Calculated properties

| formula | system | theory | remark | result |
|---|---|---|---|---|
| rhombohedral perovskite AlLaO$_{3}$ | Si$_{Al}$ defect, growth conditions most conducive to defect formation | r2SCAN with HSE06 band edges | further charges may be stable | charge-state +1 formation energy (E$_{F}$ at the VB maximum) -2.96 eV |
| YGG (Ga$_{5}$O$_{12}$Y$_{3}$) | V$_{O}$ defect, growth conditions most conducive to defect formation | r2SCAN with HSE06 band edges | further charges may be stable | charge-state +2 formation energy (E$_{F}$ at the VB maximum) -4.53 eV; charge-state +1 formation energy (E$_{F}$ at the VB maximum) -1.73 eV; charge-state 0 formation energy (E$_{F}$ at the VB maximum) 1.29 eV |